DFT results

a dielectric-dependent hybrid+SOC run on PbHf0.75Zr0.25O3/LaLu0.75Sc0.25O3 heterostructure, strained to BaSnO3 (001) finished: valence band offset E_v(PbHf0.75Zr0.25O3) − E_v(LaLu0.75Sc0.25O3) = 0.380 eV, theoretical E_g(PbHf0.75Zr0.25O3) = 3.365 eV, theoretical E_g(LaLu0.75Sc0.25O3) = 6.304 eV
a dielectric-dependent hybrid+SOC run on BaZrO3/BiScO3 heterostructure, strained to LaInO3 (001) finished: valence band offset E_v(BaZrO3) − E_v(BiScO3) = -0.821 eV, theoretical E_g(BaZrO3) = 5.27 eV, theoretical E_g(BiScO3) = 3.42 eV
HSE06+SOC run on InP/ZnSe heterostructure, strained to In0.75Ga0.25P (110) finished: valence band offset E_v(InP) − E_v(ZnSe) = 0.517 eV, theoretical E_g(InP) = 1.43 eV, theoretical E_g(ZnSe) = 2.07 eV
a dielectric-dependent hybrid+SOC run on KNb0.25Ta0.75O3/PbHfO3 heterostructure, strained to PbHfO3 (001) finished: valence band offset E_v(KNb0.25Ta0.75O3) − E_v(PbHfO3) = -0.590 eV, theoretical E_g(KNb0.25Ta0.75O3) = 3.20 eV, theoretical E_g(PbHfO3) = 3.48 eV
a dielectric-dependent hybrid+SOC run on AgTaO3/SrGeO3 heterostructure, strained to SrTiO3 (001) finished: valence band offset E_v(AgTaO3) − E_v(SrGeO3) = 0.414 eV, theoretical E_g(AgTaO3) = 3.285 eV, theoretical E_g(SrGeO3) = 2.206 eV
a dielectric-dependent hybrid+SOC run on β-Ga1.75Al0.25O3/β-Ga2O3 heterostructure, strained to β-Al0.75Ga1.25O3 (001) (remark: this method failed a lab check: barrier for holes) finished: valence band offset E_v(β-Ga1.75Al0.25O3) − E_v(β-Ga2O3) = -0.00376 eV
a dielectric-dependent hybrid+SOC run on β-Ga2O3/β-In0.5Al0.5GaO3 heterostructure, strained to β-Al0.25Ga1.75O3 (010) (remark: this method failed a lab check: barrier for holes) finished: valence band offset E_v(β-Ga2O3) − E_v(β-In0.5Al0.5GaO3) = -0.270 eV
HSE06+SOC run on GaAs/Al0.5625In0.4375P heterostructure, strained to GaAs (110) finished: valence band offset E_v(GaAs) − E_v(Al0.5625In0.4375P) = 0.796 eV, theoretical E_g(GaAs) = 1.30 eV, theoretical E_g(Al0.5625In0.4375P) = 2.20 eV
HSE06+SOC run on Al0.125Ga0.875N/GaN on GaN(0001) (remark: this method failed a lab check: barrier for holes) finished: valence band offset E_v(Al0.125Ga0.875N) − E_v(GaN) = -0.116 eV
a dielectric-dependent hybrid+SOC run on LaLu0.25In0.75O3/SrZrO3 heterostructure, strained to LaLu0.25In0.75O3 (001) finished: valence band offset E_v(LaLu0.25In0.75O3) − E_v(SrZrO3) = 0.726 eV, theoretical E_g(LaLu0.25In0.75O3) = 5.146 eV, theoretical E_g(SrZrO3) = 5.907 eV
a dielectric-dependent hybrid+SOC run on β-In0.5Al1.5O3/β-Ga1.75Al0.25O3 heterostructure, strained to β-In0.5Al1.5O3 (001) (remark: this method failed a lab check: barrier for holes) finished: valence band offset E_v(β-In0.5Al1.5O3) − E_v(β-Ga1.75Al0.25O3) = -0.290 eV
a dielectric-dependent hybrid+SOC run on SrTi0.75Zr0.25O3/Sr0.5Ca0.5Hf0.25Ti0.75O3 heterostructure, strained to CaZrO3 (001) finished: valence band offset E_v(SrTi0.75Zr0.25O3) − E_v(Sr0.5Ca0.5Hf0.25Ti0.75O3) = 0.0539 eV, theoretical E_g(SrTi0.75Zr0.25O3) = 3.67 eV, theoretical E_g(Sr0.5Ca0.5Hf0.25Ti0.75O3) = 3.84 eV
a dielectric-dependent hybrid+SOC run on SrTiO3/BaGe0.75Hf0.25O3 heterostructure, strained to NdGaO3 (001) finished: valence band offset E_v(SrTiO3) − E_v(BaGe0.75Hf0.25O3) = 0.322 eV, theoretical E_g(SrTiO3) = 3.520 eV, theoretical E_g(BaGe0.75Hf0.25O3) = 3.938 eV
HSE06+SOC run on Ga0.375Al0.625N/Ga0.125Al0.875N heterostructure, strained to AlN (0001) (remark: this method failed a lab check: barrier for holes) finished: valence band offset E_v(Ga0.375Al0.625N) − E_v(Ga0.125Al0.875N) = 0.244 eV
HSE06+SOC run on ZnSe/In0.3125Al0.25Ga0.4375As heterostructure, strained to Ge (110) finished: valence band offset E_v(ZnSe) − E_v(In0.3125Al0.25Ga0.4375As) = -1.03 eV, theoretical E_g(ZnSe) = 2.32 eV, theoretical E_g(In0.3125Al0.25Ga0.4375As) = 1.29 eV
HSE06+SOC run on GaN/Al0.875In0.125N heterostructure, strained to In0.125Ga0.875N (0001) (remark: this method failed a lab check: barrier for holes) finished: valence band offset E_v(GaN) − E_v(Al0.875In0.125N) = 0.426 eV